Compound; Symmetry; System; Theory; Remark; Result
CsTmZnTe3; Cmcm; self-trapped electron; r2SCAN+rVV10; no self-trapped carrier was found; E_trap 0.00 eV
3R-CuGaO2; -; self-trapped hole (STH); r²SCAN; no self-trapped carrier was found; E_trap 0.00 eV
Cu2AlBS4; I-4, No. 82; self-trapped hole (STH); r²SCAN; no self-trapped carrier was found; E_trap 0.00 eV
SnTe3O8; Ia-3, No. 206; electron self-trapping; r²SCAN; -; "E_trap 0.46 eV; level position below the CBM 1.95 eV; strain energy of the distorted lattice 1.49 eV; hopping barrier 0.46 eV"
SrP2; P21/c; self-trapped hole; r²SCAN; no self-trapped carrier was found; E_trap 0.00 eV
Ba2Zr7O16; R-3, No. 148; self-trapped hole (STH); r²SCAN; -; "E_trap 0.58 eV; energy level above the valence band maximum 1.63 eV; strain energy of the distorted lattice 1.05 eV; hopping barrier 0.34 eV"
příbramite (CuSbSe2); Pnma; self-trapped electron; r2SCAN+rVV10; no self-trapped carrier was found; E_trap 0.00 eV
Zn8TeSe7; F-43m, No. 216; electron self-trapping; r²SCAN; no self-trapped carrier was found; E_trap 0.00 eV